Calculated properties

Formula; Symmetry; Case; Functional; Result
Ca2SnBr6; P-31m; at 300 K; r²SCAN+rVV10; "median speed of heat-carrying phonons along the lowest-κ direction 0.73 km s⁻¹; median relaxation time of heat-carrying phonons along the lowest-κ direction 6.0 ps"
KNiAsO4; R-3; at 300 K; r²SCAN+U; "median speed of heat-carrying phonons along the lowest-κ direction 2.0 km s⁻¹; median relaxation time of heat-carrying phonons along the lowest-κ direction 23 ps"
KHg2O2I; P6222; calculated at 300 K; r²SCAN+rVV10; "median heat-carrier speed in the most thermally conductive direction 1.2 km s⁻¹; median phonon scattering time for heat-carrying modes in the direction of best heat conduction 3.8 ps"
Ca3Ir(CN)3; P63/m; calculated at 300 K; r²SCAN; "median heat-carrier speed in the most thermally conductive direction 2.1 km s⁻¹; median phonon scattering time for heat-carrying modes in the direction of best heat conduction 6.7 ps"
Ca2NbWN5; Cmc21; at 600 K; r²SCAN; "median speed of heat-carrying phonons along the lowest-κ direction 1.8 km s⁻¹; median relaxation time of heat-carrying phonons along the lowest-κ direction 3.0 ps"
LaAs2P3; P21/m; calculated at 300 K; r²SCAN; "median heat-carrier speed in the most thermally conductive direction 2.1 km s⁻¹; median phonon scattering time for heat-carrying modes in the direction of best heat conduction 10 ps"
Cu3Nb2O8; P-1; calculated at 600 K; r²SCAN; "median speed of heat-carrying phonons along the lowest-κ direction 1.4 km s⁻¹; median relaxation time of heat-carrying phonons along the lowest-κ direction 1.8 ps"
K2LiVO4; C2/m; calculated at 300 K; r²SCAN; median velocity of the phonons responsible for heat conduction 2.4 km s⁻¹